First-principles data

Compound & Space group & Method & Result \\
\hline
Ni₃Sb₄Zr₃ & I4̄3d & r2SCAN & formation energy -0.72 eV/atom \\
Cu₂Na₂Se₃ & C2/m & r2SCAN & wavelength (dip in reflectance) 440 nm; reflectance (dip in reflectance) 12 % \\
La2Ni4PtGe3 & P-4m2 & r2SCAN & reflectance (450 nm) 41 %; reflectance (550 nm) 53 %; reflectance (633 nm) 59 %; reflectance (650 nm) 58 % \\
Ba₂InO₆Sc & Fm3̄m & r2SCAN & highest NQR line (O) 0.414 MHz \\